First-principles data

Task: estimate the r2SCAN result for Bi substituting for Sb in Ca₆PdSb₂ (P6̄2m, #189) (1 in 6).
Answer: average DOS within approximately ±0.4 eV of the Fermi level 0.551 states/eV per atom

Q: What does HSE06 give for Al₅N₂Sb₂P (Cm, #8)?
A: The average DOS within approximately ±0.4 eV of the Fermi level is 0.125 states/eV per atom.

Q: What does AM05 give for Ca2Zn4Ga3Al (C222)?
A: The average DOS within approximately ±0.4 eV of the Fermi level is 0.327 states/eV per atom.

Task: estimate the r2SCAN result for WGe₅C₆ (C222, #21) (at 12 GPa).
Answer: average DOS within approximately ±0.4 eV of the Fermi level 0.309 states/eV per atom